DFT results

compound & symmetry & method & remark & result \\
\hline
tetragonal SnNbZr & #139 & DFT-PBEsol & - & lowest Γ-point phonon frequency excluding acoustic modes (imaginary reported as negative) 85.11 1/cm \\
monoclinic Zn₂Si₂As₃P & #5 & DFT-r2SCAN & without LO-TO splitting & highest-frequency Γ mode without LO–TO splitting 456 1/cm \\